{"compound": "KAg3CdC6N6", "space_group": "P312", "method": "DSH", "theoretical minimum vertical band gap [eV]": 6.038}
{"compound": "MgCd₂ZnSO₃", "space_group": "Pm", "system": "-0.8% axial strain in the [010] direction", "method": "HSE06", "theoretical minimum vertical band gap [eV]": 1.641, "strain energy [meV per atom]": 0.282, "uniaxial stress (tension positive) [GPa]": -0.719}